Calculated properties

compound	space group	case	functional	remark	result	experiment
ZnCdGe2Sb4	I-4	-	r2SCAN+rVV10	-	average volume per atom 29.6 A^3/atom	-
chalcopyrite MgSiP2	-	-	PBEsol	-	electron effective mass m* 0.34 m_e	-
hexagonal close-packed Os	-	-	r2SCAN+D4	-	unit cell dimension a 2.733 angstrom; c-axis length 4.311 angstrom	a = 2.735, c = 4.319 Å (hcp, 293 K)
15R-SiC	-	hole-type charge carriers	r2SCAN + SOC	-	Seebeck coefficient at 300 K and a carrier concentration of 1e+18 cm⁻³ 607 μV K⁻¹; Seebeck coefficient at 300 K and a carrier concentration of 1e+19 cm⁻³ 410 μV K⁻¹; Seebeck coefficient at 300 K and a carrier concentration of 1e+20 cm⁻³ 218 μV K⁻¹; Seebeck coefficient at 300 K and a carrier concentration of 1e+21 cm⁻³ 64 μV K⁻¹	-
cubic GaAs (110)/tetragonal ZnSnAs2 (110) heterointerface	-	-	HSE06	not checked against measurements	VBO (GaAs relative to ZnSnAs2) -0.12 eV; CBO (GaAs relative to ZnSnAs2) 0.55 eV	-
HfAg2CsF8	C2/m	-	r2SCAN	-	average Bader volume per Cs atom 36.4 Å^3; average Bader volume per Ag atom 19.6 Å^3; average Bader volume per Hf atom 9.8 Å^3; average Bader volume per F atom 16.7 Å^3	-
InBF4	Pmn21	electrons as charge carriers	r2SCAN + SOC	-	Seebeck coefficient at 300 K and a carrier concentration of 1e+18 cm⁻³ -564 μV K⁻¹; Seebeck coefficient at 300 K and a carrier concentration of 1e+19 cm⁻³ -370 μV K⁻¹; Seebeck coefficient at 300 K and a carrier concentration of 1e+20 cm⁻³ -194 μV K⁻¹; Seebeck coefficient at 300 K and a carrier concentration of 1e+21 cm⁻³ -66 μV K⁻¹	-
Ga6Rh5Fe	Immm	-	r2SCAN	-	elastic stiffness C44 89.9 GPa; elastic stiffness C55 63.6 GPa; elastic stiffness C66 93.0 GPa	-
GaInAg2Te4	I-4	-	r2SCAN+rVV10	-	elastic stiffness C16 -0.2 GPa	-
Ag14Mg2Te9	P-1	-	r2SCAN+rVV10	-	energy separation between the two highest valence bands 0.01 eV	-
ZrMg6S8	Fm-3m	-	PBEsol	-	elastic modulus C44 44.18 GPa; VRH Poisson's ratio 0.229; longitudinal sound velocity vl (polycrystalline) 6.552 km s⁻¹; transverse elastic wave velocity in the polycrystal 3.885 km s⁻¹; Debye temperature derived from elastic moduli 483.8 K	-
AuNiLa2N	P4/mmm	-	r2SCAN	-	N_5d(EF) of La in states/(eV·La atom) 0.79; N_4f(EF) of La in states/(eV·La atom) 0.12; N_3d(EF) of Ni in states/(eV·Ni atom) 0.98; N_5d(EF) of Au in states/(eV·Au atom) 0.074; N_2p(EF) of N in states/(eV·N atom) 0.26	-
BiGaBa2O	P21/m	-	r2SCAN+rVV10	-	shortest Ga–O distance 1.90 angstrom; shortest Ba–O distance 2.51 angstrom; shortest Ga–Bi distance 3.00 angstrom	-
C7H5FO3	P21/c	-	r2SCAN+rVV10 shifted to the HSE06 gap	-	n∞ 1.79; ion-clamped dielectric constant 3.20; optical constant n at 589 nm 1.85; zero-frequency electronic birefringence Δn(0) 0.287; birefringence (λ = 589 nm) 0.317; Abbe's number 17	-
Ni2AsSe2	P63/mmc	-	r2SCAN+rVV10	-	CIELAB lightness L* 80; CIELAB a* (+ red, − green) 1; CIELAB yellow-blue coordinate b* -3; CIELAB chroma C* 3	-
corundum-type In2S3	-	+0.5% biaxial strain parallel to (10-10)	mTASK	-	calculated min. direct gap 2.050 eV	unstrained In2S3 (β, I41/amd): smallest direct gap = 2.03 eV (300 K, optical)